First-principles data

r²SCAN gives La3Ir9Pb2B4 (space group P6/mmm) a density of 14.78 g/cm3, an energy above the lowest-energy combination of other phases of 31 meV atom⁻¹, a cohesive energy of 6.51 eV per atom and a N(E_F) of 0.40 per eV per atom.
r²SCAN predicts that Ir3PtB (space group P3m1) has a density of 19.93 g/cm3, a cohesive energy of 6.67 eV per atom and a N(E_F) of 0.76 per eV per atom.
r²SCAN predicts that CuSb2As2I (space group P-1) has a density of 5.39 g/cm3, an energy above the lowest-energy combination of other phases of 29 meV atom⁻¹ and a cohesive energy of 2.72 eV per atom.
GGA-PBE predicts that MgIrPdIn (space group F-43m) has a density of 10.95 g/cm3, an energy above the lowest-energy combination of other phases of 26 meV atom⁻¹, a cohesive energy of 4.15 eV per atom and a N(E_F) of 0.42 per eV per atom.
r²SCAN gives LaFeCoP2 (space group I-4m2) a density of 6.63 g/cm3, an energy above the lowest-energy combination of other phases of 36 meV atom⁻¹, a cohesive energy of 4.97 eV per atom and a N(E_F) of 0.45 per eV per atom.
r²SCAN gives TiCrBeB2 (space group P42/mnm) (no spin) a density of 4.77 g/cm3, a cohesive energy of 5.35 eV per atom and a N(E_F) of 0.564 per eV per atom.
r2SCAN+D3 gives Mg(ClO4)2·2H2O (space group C2/m) a density of 2.32 g/cm3 and an energy above the lowest-energy combination of other phases of 49 meV atom⁻¹.
r²SCAN predicts that Ca2BN2(N3) (space group I-4m2) has a density of 2.32 g/cm3, an energy above the lowest-energy combination of other phases of 60 meV atom⁻¹ and a cohesive energy of 5.11 eV per atom.
r2SCAN+D4 gives NbSeCl (space group C2/m) a density of 5.23 g/cm3, an energy above the lowest-energy combination of other phases of 152 meV atom⁻¹ and a N(E_F) of 0.02 per eV per atom.
r²SCAN predicts that MnO(SO4)·H2O (space group C2/m) has a density of 2.90 g/cm3, an energy above the lowest-energy combination of other phases of 57 meV atom⁻¹ and a cohesive energy of 4.18 eV per atom.
r²SCAN gives LiNi2Ga (space group Fm-3m) a density of 7.23 g/cm3, a cohesive energy of 3.74 eV per atom and a N(E_F) of 0.344 per eV per atom.
r²SCAN gives MgPtHg8 (space group P4/mmm) (non-spin-polarized) a density of 13.36 g/cm3, a cohesive energy of 1.08 eV per atom and a N(E_F) of 0.332 per eV per atom.
r²SCAN predicts that ScRh4Zn3 (space group Im-3m) has a density of 9.70 g/cm3, a cohesive energy of 4.42 eV per atom and a N(E_F) of 0.39 per eV per atom.
r2SCAN+rVV10 gives LiCu5Be(BF4)F12 (space group P-1) a density of 4.12 g/cm3, an energy above the lowest-energy combination of other phases of 29 meV atom⁻¹ and a cohesive energy of 4.32 eV per atom.
GGA-PBEsol gives InCl (space group Cmcm) a density of 4.527 g/cm3, a mean nearest-neighbour (NN) spacing of 2.828 angstrom, a cell parameter a of 4.247 angstrom, a lattice parameter b of 11.89 angstrom, a unit-cell edge length c of 4.365 angstrom and an average nearest-neighbor distance at the 5-coordinate Cl site of 3.043 angstrom. In the lab, it shows a density of 4.18 g/cm³ (red, 298 K).
GGA-PBE predicts that Na13Zn4As3 (space group R3m) has a density of 2.58 g/cm3, an energy above the lowest-energy combination of other phases of 55 meV atom⁻¹, a cohesive energy of 1.58 eV per atom and a N(E_F) of 0.26 per eV per atom.
r²SCAN predicts that Sr3Mn3BiP3 (space group Fmmm) has a density of 4.90 g/cm3 and a cohesive energy of 3.77 eV per atom.
r²SCAN gives Ca2AuBi (space group Fm-3m) a density of 7.43 g/cm3, a cohesive energy of 3.40 eV per atom and a N(E_F) of 0.00 per eV per atom.
GGA-PBE gives CsRhAuAs (space group P4/nmm) a density of 7.73 g/cm3, an energy above the lowest-energy combination of other phases of 38 meV atom⁻¹, a cohesive energy of 3.57 eV per atom and a N(E_F) of 0.30 per eV per atom.
r2SCAN+D4 gives Nb3I8 (space group P3m1) a density of 5.83 g/cm3 and an energy above the lowest-energy combination of other phases of 8 meV atom⁻¹. As measured, Nb3I8 (β, R-3m) has a density of 6.171 g/cm³ (X-ray density).
r2SCAN+U gives MnOs2O6 (space group C2/m) a density of 8.92 g/cm3.
r²SCAN predicts that BaNb3Sn5 (space group P6/mmm) (non-spin-polarized) has a density of 7.38 g/cm3, a cohesive energy of 4.48 eV per atom and a N(E_F) of 0.48 per eV per atom.
r²SCAN gives CuFeSe2 (space group P-42m) a density of 5.53 g/cm3 and a cohesive energy of 3.77 eV per atom. In experiments on CuFeSe2 (eskebornite, Pm-3m), the density is 5.35 g/cm³ (directly measured).
r²SCAN gives Li7MgB7 (space group P-6m2) a density of 1.60 g/cm3, an energy above the lowest-energy combination of other phases of 45 meV atom⁻¹, a cohesive energy of 3.92 eV per atom and a N(E_F) of 0.15 per eV per atom.